First-principles data

formula, symmetry, functional, remark, result
AgCuF3, C2/c, r2SCAN+U, -, magnetic moment 0.00 μB per formula unit
PdPt4Ni3, #139, HSE06, another spin order may be lower, magnetic moment per formula unit 4.99 μB
FeAuO2, #166, r2SCAN+U, -, total magnetic moment 0.00 μB/formula unit
NiPt3O6, #65, r2SCAN+U, -, net magnetic moment 0.00 μB/formula unit
CoTaF6, #225, r2SCAN+U, -, magnetic moment 0.00 μB per formula unit
Sc2W3O12, P213, r2SCAN, -, magnetic moment per formula unit 0.00 μB
BaCa2RhO5, #71, r2SCAN, -, total spin moment 0.00 μB per formula unit
CaAlSnH, #156, r2SCAN+rVV10, -, magnetic moment per formula unit 0.00 μB
AgNbO3, Pm-3m, HSE06, -, M_tot 0.00 μB per formula unit
TiPt2CoGe2, #187, HSE06, another spin order may be lower, total spin moment per formula unit 2.05 μB
Ba2LaIrO6, #148, HSEsol, -, net magnetic moment 2.0 μB per formula unit
Fe3Ni2Pd3, #65, WC, another spin order may be lower, total spin moment 11.07 μB per formula unit